DFT results

Calculations on NiBr2 (nickel bromide) in R-3m with PET-OMat-S+D3(BJ) (machine-learned potential) yield a unit cell volume (hexagonal axes) of 206.1 Å³ and a number of formula units Z of 3.